Calculated properties

Task: estimate the r²SCAN+rVV10 result for GaZr4Se8 (space group #166) (remark: metallic, and in good metals electrons carry most of the heat).
Answer: Pugh ratio (K/G) 1.04, longitudinal sound velocity vL 3.50 km/s, transverse speed of sound 2.27 km/s, average sound speed v_avg 2.50 km/s, Debye temperature TD 252 K and glass limit of κ_lat 0.52 W/(m K)

Q: What does r2SCAN give for Pt9Al2Sb (space group P4/mmm) (remark: metallic, and in good metals electrons carry most of the heat)?
A: The Pugh ratio (K/G) is 3.14, the longitudinal sound velocity vL is 4.37 km/s, the transverse speed of sound is 2.07 km/s, the average sound speed v_avg is 2.33 km/s, the Debye temperature TD is 279 K and the glass limit of κ_lat is 0.77 W/(m K).

Task: estimate the r2SCAN result for YTa2B6 (space group #191) (remark: metallic, and in good metals electrons carry most of the heat).
Answer: Pugh ratio (K/G) 1.23, longitudinal sound velocity vL 7.50 km/s, transverse speed of sound 4.69 km/s, average sound speed v_avg 5.16 km/s, Debye temperature TD 716 K and glass limit of κ_lat 2.0 W/(m K)

Q: What does r2SCAN give for TiFe6Sn6 (space group P6/mmm) (remark: metallic, and in good metals electrons carry most of the heat)?
A: The Pugh ratio (K/G) is 1.70, the longitudinal sound velocity vL is 4.89 km/s, the transverse speed of sound is 2.80 km/s, the average sound speed v_avg is 3.12 km/s, the Debye temperature TD is 362 K and the glass limit of κ_lat is 0.89 W/(m K).